Simulation summary

ThZnGa [Immm] by r2SCAN+rVV10 -> conventional cell volume 262.0 Å³, number of formula units Z 4, volume per atom 21.83 Å³
BaLaIn$_{4}$ [F$\bar{4}$3m] by DFT-r2SCAN -> unit-cell volume (24 atoms) 694.6 Å³
SnTiS$_{3}$Te [P3m1] by rev-vdW-DF2 -> unit-cell volume 138.6 Å³, number of formula units Z 1
SnO2 [P42/nmc] by DFT-PBE (remark: doubtful) -> unit cell volume 70.91 Å³, number of atoms in the cell 6
chalcopyrite TlAgS$_{2}$ by r2SCAN+rVV10 -> cell volume V 404.5 Å³, number of formula units Z 4
K$_{2}$CsOBr [P4/mmm] by DFT-PBEsol -> cell volume V 156.7 Å³, number of atoms in the cell 5, volume per atom 31.33 Å³
cubic barium tin oxide by DFT-PBEsol -> unit cell volume (Z = 1) 70.70 Å³
Y$_{2}$CuGa [Fm$\bar{3}$m] by DFT-r2SCAN -> cell volume V (16 atoms) 351.6 Å³
Al$_{7}$GaN$_{4}$P$_{4}$ [P1] by DFT-PBEsol (remark: doubtful: it relaxed to a cell whose proportions differ from the given one's by over 8%) -> unit cell volume 236.8 Å³, number of atoms in the cell 16, volume per atom 14.80 Å³
Ti$_{3}$Mo$_{2}$Co [P4/mmm] by DFT-r2SCAN -> unit cell volume 89.52 Å³, number of atoms in the cell 6
CsMn$_{2}$AsS [P4/mmm] by r2SCAN+rVV10 -> unit-cell volume (10 atoms) 247.8 Å³
CaCuFeGe$_{2}$ [I$\bar{4}$m2] by DFT-r2SCAN (remark: not the ground state; doubtful) -> conventional cell volume (10 atoms) 173.9 Å³
Sc$_{2}$Co$_{3}$Sb$_{2}$ [R3m] by DFT-PBE -> unit cell volume (hexagonal axes) 345.4 Å³, number of atoms in the cell 21, volume per atom 16.45 Å³
Cu$_{16}$SnSi$_{7}$O$_{24}$ [P1] by B3LYP -> unit cell volume 661.4 Å³, number of atoms in the cell 48, volume per atom 13.78 Å³
Cd$_{7}$BeS$_{7}$Se [R3m] by SevenNet-l3i5 (machine-learned potential) -> cell volume V (hexagonal axes) 1207 Å³, number of formula units Z 3
NaAl3Ge [P4/nmm] by r2SCAN+rVV10 -> unit cell volume (10 atoms) 187.2 Å³, volume per atom 18.72 Å³